DFT-r2SCAN gives Pt3Zn2Al (P-3m1) a density of states at the Fermi level of 0.39 per eV per atom.
DFT-r2SCAN gives trigonal ordered Hf0.25Ti0.75P (P3m1) a density of states at the Fermi level of 0.37 per eV per atom.